First-principles data

| Crystal | Symmetry | Theory | Result |
|---|---|---|---|
| BaCuSbSe3 | P21/m | DFT-HSE06 | unit cell volume (12 atoms) 328.2 Å³ |
| tetragonal SnBeCu2Te4 | I-4 | DFT-r2SCAN | unit-cell volume (Z = 2) 435.5 Å³ |
| cubic double perovskite OsScBa2O6 | - | DFT-HSE06 | unit cell volume 538.4 Å³; number of formula units Z 4 |
| orthorhombic Al5Co4Ir | Cmmm | r²SCAN+rVV10 | unit cell volume 234.0 Å³; number of atoms in the cell 20 |